DFT results

Q: What does r²SCAN give for Mg16TaAl12 (R3m)?
A: The energy above hull is 72 meV/atom, the cohesive energy is 2.70 eV/atom, the states at Fermi level is 0.39 per eV per atom, the unenhanced Sommerfeld coefficient is 27.0 mJ/(mol K²), the density is 2.67 g/cm³ and the formation energy with spin-orbit coupling is 0.007 eV/atom.

Q: What does PBEsol+DMFT give for In2TeMoO8 (Cmmm)?
A: The electronic heat capacity coefficient γ is 12.97 mJ/(mol K²).

Task: estimate the r²SCAN result for BaIr2Al5 (Immm).
Answer: energy above hull 0.0 meV/atom, cohesive energy 5.02 eV/atom, states at Fermi level 0.39 per eV per atom, unenhanced Sommerfeld coefficient 7.44 mJ/(mol K²), density 6.51 g/cm³ and formation energy with spin-orbit coupling -0.738 eV/atom

Q: What does r²SCAN give for ScRhGe (P-62m)?
A: The energy above hull is 0.0 meV/atom, the cohesive energy is 5.50 eV/atom, the states at Fermi level is 0.34 per eV per atom, the unenhanced Sommerfeld coefficient is 2.37 mJ/(mol K²) and the density is 7.44 g/cm³.

Q: What does r²SCAN give for ScFe4Al (F-43m)?
A: The energy above hull is 68 meV/atom, the cohesive energy is 4.52 eV/atom, the states at Fermi level is 1.08 per eV per atom, the unenhanced Sommerfeld coefficient is 15.36 mJ/(mol K²) and the density is 5.95 g/cm³.

Q: What does r²SCAN give for Na2UTe2O10 (C2/m)?
A: The vibrational entropy (50 K) is 27 J/(mol K), the vibrational entropy (100 K) is 90 J/(mol K), the vibrational entropy (200 K) is 219 J/(mol K), the vibrational entropy (298 K) is 322 J/(mol K), the vibrational entropy (600 K) is 546 J/(mol K) and the vibrational entropy (1000 K) is 728 J/(mol K).

Q: What does r²SCAN give for HfMn6Si6 (P6/mmm)?
A: The energy above hull is 3 meV/atom, the cohesive energy is 4.56 eV/atom, the states at Fermi level is 0.21 per eV per atom, the unenhanced Sommerfeld coefficient is 6.6 mJ/(mol K²), the density is 6.71 g/cm³ and the formation energy with spin-orbit coupling is -0.430 eV/atom.

Q: What does r²SCAN give for ordered Ti7Ta0.5Nb0.5 (Amm2)?
A: The energy above hull is 66 meV/atom, the cohesive energy is 4.93 eV/atom, the states at Fermi level is 0.95 per eV per atom, the unenhanced Sommerfeld coefficient is 17.84 mJ/(mol K²), the density is 5.60 g/cm³ and the formation energy with spin-orbit coupling is 0.064 eV/atom.

Task: estimate the r2SCAN+rVV10 result for ordered W0.5Mo0.5Se2 (P-6m2).
Answer: volume at 300 K 20.85 Å³/atom, density at 300 K 7.91 g/cm³, static bulk modulus 37 GPa, bulk modulus at 0 K 36 GPa, bulk modulus at 300 K 34 GPa and heat capacity at constant pressure at 300 K 69.0 J/(mol K)

Task: estimate the r2SCAN+rVV10 result for La4SiTeSe2 (P2/m).
Answer: energy above hull 28 meV/atom, cohesive energy 5.54 eV/atom, states at Fermi level 0.40 per eV per atom, unenhanced Sommerfeld coefficient 7.52 mJ/(mol K²), density 5.97 g/cm³ and formation energy with spin-orbit coupling -1.835 eV/atom

Q: What does r²SCAN give for Ga3Al4 (Immm)?
A: The energy above hull is 83 meV/atom, the cohesive energy is 3.19 eV/atom, the states at Fermi level is 0.37 per eV per atom, the unenhanced Sommerfeld coefficient is 6.16 mJ/(mol K²) and the density is 4.58 g/cm³.

Q: What does PBEsol+DMFT give for TiAlO3 (R-3)?
A: The electronic heat capacity coefficient γ is 22.935 mJ/(mol K²).

Task: estimate the r²SCAN result for Sc4RhPt3 (P4/mmm).
Answer: energy above hull 18 meV/atom, cohesive energy 6.06 eV/atom, states at Fermi level 0.53 per eV per atom, unenhanced Sommerfeld coefficient 9.92 mJ/(mol K²), density 10.33 g/cm³ and formation energy with spin-orbit coupling -1.221 eV/atom

Q: What does r2SCAN+rVV10 give for FrAmPo2 (R-3m)?
A: The energy above hull is 21 meV/atom, the states at Fermi level is 0.84 per eV per atom, the unenhanced Sommerfeld coefficient is 7.96 mJ/(mol K²), the density is 8.23 g/cm³ and the formation energy with spin-orbit coupling is -1.116 eV/atom.

Task: estimate the r2SCAN+rVV10 result for FeVTe2 (Pmna).
Answer: energy above hull 67 meV/atom, cohesive energy 4.06 eV/atom, states at Fermi level 0.12 per eV per atom, unenhanced Sommerfeld coefficient 1.16 mJ/(mol K²), density 6.34 g/cm³ and formation energy with spin-orbit coupling -0.336 eV/atom

Q: What does PBEsol give for SrCaAuP (F-43m)?
A: The lowest optical phonon at the zone centre (negative if imaginary) is 79.34 cm⁻¹, the mean linear thermal expansion coefficient at 300 K is 17.18 10⁻⁶/K, the mean Grüneisen parameter at 300 K is 1.693, the heat capacity at constant pressure at 300 K is 98.96 J/(mol K), the entropy at 298.15 K is 168.84 J/(mol K) and the birefringence (extraordinary less ordinary index) is 0.000.

Q: What does r2SCAN+rVV10 give for Pb2CdBr6 (P-3)?
A: The vibrational entropy (50 K) is 100.8 J/(mol K), the vibrational entropy (100 K) is 216.0 J/(mol K), the vibrational entropy (200 K) is 359.1 J/(mol K), the vibrational entropy (298 K) is 446.4 J/(mol K), the vibrational entropy (600 K) is 602.1 J/(mol K) and the vibrational entropy (1000 K) is 716.4 J/(mol K).

Q: What does r²SCAN give for AcOsAl4Si2 (P4/mmm)?
A: The energy above hull is 6 meV/atom, the cohesive energy is 4.92 eV/atom, the states at Fermi level is 0.35 per eV per atom, the unenhanced Sommerfeld coefficient is 6.56 mJ/(mol K²), the density is 6.35 g/cm³ and the formation energy with spin-orbit coupling is -0.493 eV/atom.

Q: What does r2SCAN, quasi-harmonic to first order, at constant pressure, with the electrons' part, if any give for MgNb2O6 (Pbcn)?
A: The heat capacity at constant pressure at 300 K by r2SCAN is 167.4 J/(mol K).

Task: estimate the r²SCAN result for Ti3AlC (Pm-3m).
Answer: lowest optical phonon at the zone centre (negative if imaginary) 220.2 cm⁻¹, mean linear thermal expansion coefficient at 300 K 6.335 10⁻⁶/K, mean Grüneisen parameter at 300 K 1.297, heat capacity at constant pressure at 300 K 104.35 J/(mol K) and entropy at 298.15 K 108.25 J/(mol K)

Q: What does r²SCAN give for Th2Al (I4/mcm)?
A: The energy above hull is 0.0 meV/atom, the cohesive energy is 5.41 eV/atom, the states at Fermi level is 0.95 per eV per atom, the unenhanced Sommerfeld coefficient is 6.69 mJ/(mol K²), the density is 9.63 g/cm³ and the formation energy with spin-orbit coupling is -0.273 eV/atom.
Experimentally, Th2Al (I4/mcm) has a density of 9.67 g/cm³ (given as specific gravity).

Q: What does PBEsol+DMFT give for Ta2NbPt3Al6 (Cmmm)?
A: The electronic heat capacity coefficient γ is 12.50 mJ/(mol K²).

Task: estimate the r²SCAN result for La4Pt3Cu (Pmm2).
Answer: energy above hull 8 meV/atom, cohesive energy 5.58 eV/atom, states at Fermi level 0.81 per eV per atom, unenhanced Sommerfeld coefficient 15.28 mJ/(mol K²), density 9.87 g/cm³ and formation energy with spin-orbit coupling -0.975 eV/atom

Q: What does r²SCAN give for Pd8Al21 with Ni on 3 of 16 Pd sites?
A: The volume change on forming from the elements is -1.52 %, the heat of formation is -0.540 eV/atom and the energy above competing phases is 0.0011 eV/atom.